DFT results

When Al₂CoSe₄ (P3̄m1, No. 164) is calculated with r2SCAN+rVV10, the volume of the conventional unit cell is 159.4 Å³ and the number of formula units Z is 1.
When C2Te (R-3m) is calculated with r2SCAN+rVV10, the volume of the conventional unit cell (hexagonal axes) is 500.3 Å³ and the number of formula units Z is 9.
When HgPbSTe (Cm, No. 8) is calculated with vdW-DF3-opt2, the volume of the conventional unit cell is 461.1 Å³ and the number of atoms in the cell is 16.
When ZnMg₃O₄ (P6̄m2, No. 187) is calculated with r2SCAN-L, the volume of the conventional unit cell is 88.50 Å³ and the number of formula units Z is 1.